r2SCAN + spin-orbit coupling predicts that ThGeSe [I4/mmm, #139] (remark: The undoped crystal's own electrons and holes change the coefficient by 10 μV/K or more up to 10²¹ per cm³ at 300 K, up to 10²¹ at 600 K and up to 10²¹ at 900 K, and the second set's often at heavier doping and lower temperature too. Those values hang on the overlap, and on giving electrons and holes the same relaxation time. r2SCAN can close a real gap) has an intrinsic carrier concentration at 300 K of 4.2e+20 per cm³, an intrinsic carrier concentration at 600 K of 4.8e+20 per cm³ and an intrinsic carrier concentration at 900 K of 5.8e+20 per cm³.
r²SCAN predicts that Cs$_3$Mn$_2$H$_9$ [P6$_3$/mmc, #194] has a bulk modulus K of 13 GPa.
r²SCAN predicts that the ordered CuIn$_{0.5}$Al$_{0.5}$Se$_{1.5}$S$_{0.5}$ (1 1 $\bar{1}$) surface [P1, #1] has a surface energy σ of 0.5 J m-2.
SCAN predicts that HfTaV$_2$C$_4$ [C2/m, #12] has an average DOS within approximately ±0.2 eV of the Fermi level of 0.428 states/eV per atom.
HSE predicts that S substituting for O (S$_{\mathrm{O}}$) (site 2 of 10) in ordered Ta$_{0.5}$Nb$_{1.5}$O$_5$ [P1, #1] (substitution level 1/20) (remark: doubtful: it includes the strain energy of another functional's geometry) has a substitution energy of 4.2 eV.
r²SCAN predicts that Sc$_7$N [P$\bar{3}$m1, #164] (remark: the magnetic order is undecided) has a volume magnetization μ$_{0M}$ of 0.27 T, a spin polarization ratio at the Fermi energy (absolute value) of 15 % and an energy gain of the FM state over the most stable alternative spin configuration of 0.0 meV per magnetic atom.
rMS-RPBEl predicts that Au$_2$CuSbS$_4$ [I$\bar{4}$2m, #121] (lattice parameters set to Ag$_2$CuSbS$_4$ values) has an average DOS within approximately ±0.2 eV of the Fermi level of 0.273 states/eV per atom.
r²SCAN predicts that Ba$_3$PdIn [C2/m, #12] has a magnetic moment at the In site of 0.05 Bohr magnetons.
r²SCAN predicts that Ba5IrAg [C2/c] has a cell volume per atom of 51 Å³/atom.
r2SCAN+rVV10 predicts that monoclinic Cs<sub>3</sub>NaU<sub>2</sub>Se<sub>6</sub> [C2/m] has a formation energy from the elements of -1.6 eV atom⁻¹.
r2SCAN+rVV10 gives orthorhombic Zn$_2$SnO$_4$(100) [spinel (110)]/cubic HoNiSb(110) an ideal work of separation (W$_{sep}$) of 2.11 J m-2 and a minimum distance across the interface d$_{min}$ of 2.05 Å.
r²SCAN gives Sc2S3 [Pnma] a formation energy from the elements of -2.1 eV atom⁻¹. As measured, Sc2S3 (Fddd) has a formation enthalpy of -1171.5 kJ/mol, or -2.4284 eV/atom (298 K).
r²SCAN predicts that ordered FeSe$_{1.5}$S$_{0.5}$ [Pm, #6] has a first moment of the normalized iron partial phonon density of states of 267 cm^-1, a first moment of the normalized selenium partial phonon density of states of 204 cm^-1 and a first moment of the normalized sulfur partial phonon density of states of 302 cm^-1.
r²SCAN predicts that alpha-Si$_3$N$_4$ has a second-order elastic constant C$_{11}$ of 436 GPa, a second-order elastic constant C$_{12}$ of 148 GPa, a second-order elastic constant C$_{13}$ of 130 GPa, a second-order elastic constant C$_{33}$ of 476 GPa, a second-order elastic constant C$_{44}$ of 136 GPa and a second-order elastic constant C$_{15}$ of -14.6 GPa.
r²SCAN gives the (001) surface of NbRh [Pmma] (ending in Rh over 2 Nb) a work function Φ of 4.5 eV.
optPBE-vdW predicts that Al substituting for Zn (Al$_{\mathrm{Zn}}$) in Cs$_2$MnZnF$_6$ [Fm$\bar{3}$m, #225] (substitution level 1/4) (remark: doubtful: the moment doesn't fit the electron count, so bands are partly filled on this k-mesh) has a calculated largest spacing between adjacent energy levels near the Fermi level of 1.492 eV and a calculated E$_{LUMO}$ − E$_{HOMO}$ of 0.000 eV.
r²SCAN gives Gd$_3$Y$_5$O$_{12}$ [P1, #1] a volumetric mass density of 6.04 g/cm^3, a formation energy ΔE$_{cp}$ relative to the most competing phases of 1 meV per atom and an E$_{coh}$ per atom of 7.15 eV atom⁻¹.
vdW-DF-cx predicts that SiSeS [P2$_1$/c, #14] has a net magnetic moment μ of 0.0 μB per atom.
r2SCAN with HSE06 band edges gives Zr substituting for Y (Zr$_{\mathrm{Y}}$) in Y$_2$ZnO$_4$ [C2/m, #12] (4i site at (0.11, 0, 0.45), under the growth conditions most favorable for the defect) a midgap formation energy of -0.41 eV.
r²SCAN predicts that ZrRuSn [P-62m] has a first-neighbor distance r(Ru–Sn) of 2.72 Å and a first-neighbor distance r(Zr–Ru) of 2.89 Å.
r²SCAN predicts that La$_6$ReO$_{12}$ [R$\bar{3}$, #148] has a net magnetic moment μ of 0.1 μB per atom.
r2SCAN + spin-orbit coupling predicts that electrons in Sr$_2$AuSb [Fm$\bar{3}$m, #225] (remark: The undoped crystal's own electrons and holes change the coefficient by 10 μV/K or more up to 10¹⁸ per cm³ at 600 K and up to 10¹⁹ at 900 K, and the second set's often at heavier doping and lower temperature too. Those values hang on the gap, and on giving electrons and holes the same relaxation time. r2SCAN usually makes a gap too narrow. HSE06 gives these bands a gap of 0.70 eV) has a S (900 K, doping 1e+18 cm⁻³) of -59 μV/K, a S (900 K, doping 1e+19 cm⁻³) of -448 μV/K, a S (900 K, doping 1e+20 cm⁻³) of -336 μV/K and a S (900 K, doping 1e+21 cm⁻³) of -160 μV/K.
r²SCAN gives ordered Mg$_{0.2}$Zn$_{0.8}$S [P3m1, #156] (at a temperature of 600 K) a median heat-carrier MFP of 110 nm, a median speed of heat-carrying phonons of 2.6 km s⁻¹ and a median phonon lifetime (heat-carrying modes) of 35 ps.
r²SCAN gives PtAu$_3$In$_2$ [C2/m, #12] a 5p-projected electron count per In site in the occupied bands of 2.0 and an occupied In 5p band center relative to the Fermi level of -4.03 eV.
r2SCAN, for its lowest face predicts that rock-salt HfC has a surface energy of 1.86 J m-2 and an electron work function of 4.16 eV. As measured, it has a work function of 3.47 eV (298 K).
r2SCAN+rVV10 predicts that In$_2$GeTe$_6$ [C2/c, #15] has a shear modulus of elasticity of 10.2 GPa, a modulus of elasticity of 25.1 GPa, a Poisson's ratio σ of 0.23, a volumetric mass density of 5.23 g/cm^3, a modulus of hydrostatic compression of 10.4 GPa and a universal anisotropy factor A$_U$ of 3.4.
r²SCAN gives Ca$_3$GeN$_3$ [R$\bar{3}$, #148] (at a temperature of 300 K) a frequency at 50% cumulative lattice thermal conductivity for 100 nm grains of 89 cm^-1 and a frequency at 90% cumulative lattice thermal conductivity for 100 nm grains of 212 cm^-1.
strained cells' levels (r2SCAN, without spin-orbit coupling) predicts that CdZn$_2$Sb$_3$ [P2$_1$/c, #14] (temperature: 600, bands: hse06, carriers: holes, doping: 19) has a valence-band deformation potential of 1.3 eV.
r²SCAN predicts that wurtz-stannite Li$_2$CdGeO$_4$ (at a temperature of 300 K) has a frequency at 50% cumulative lattice thermal conductivity for 100 nm grains of 67 cm^-1 and a frequency at 90% cumulative lattice thermal conductivity for 100 nm grains of 240 cm^-1.
r²SCAN predicts that the CoFe$_2$Se$_2$S (0 0 1) surface [Pmmn, #59] has a surface energy σ of 0.0 J m-2.
r²SCAN gives RbK₂Tl₂In₂I₇ [I4/mmm] a calculated min. direct gap of 2.09 eV and a calculated band gap in the presence of spin-orbit coupling of 1.85 eV.
HSE predicts that C$_{12}$H$_{13}$CuN$_3$O$_6$ [P$\bar{1}$, #2] has a largest unsigned sphere-projected magnetic moment among copper sites of 0.74 Bohr magnetons.